DFT results

4H-SiC, Si_{C}–Nᵢ by r²SCAN (remark: Si_C–N_i(+3) can rearrange into a lower defect; Si_C–N_i can rearrange into a lower defect) → metastable (2+/3+) level relative to the valence band maximum 0.47 eV